Formula & Space group & Case & Theory & Remark & Result \\
\hline
Ca2La3Sb3O14 & R-3m & - & r2SCAN meta-GGA & - & average electron effective mass 0.45 m_0 \\
Rb2PtSe2 & Immm & - & r²SCAN+rVV10 shifted to the HSE06 gap & - & calculated absorption onset energy minus bandgap 0.69 eV; E_onset (direct absorption, α = 10/μm) 3.25 eV; optical absorption coefficient for vertical transitions at a wavelength of 589 nm 0.00 per μm; η_max of an ideal 0.5 μm thick solar cell (direct transitions only) 5.3 % \\
TlAl7Cr8Sb8O48 & Cmm2 & - & r2SCAN meta-GGA & the magnetic order is undecided & total magnetic moment per atom 0.17 μB/atom \\
germanium selenide & R-3m & two-dimensional (2D) nanosheet, 1 layer & MVS & - & hole effective mass (harmonic mean over directions) 1.860 m_0 \\